Calculated properties

r2SCAN, with independent particles gives Ni$_{3}$Sc$_{12}$N$_{12}$H$_{2}$ (Immm) (gap: HSE06) a layer thickness d (OD = 3, λ = 193 nm) of 68 nm, a film RI at 193 nm of 2.23 and an extinction coefficient κ of the film at a wavelength of 193 nm of 1.53.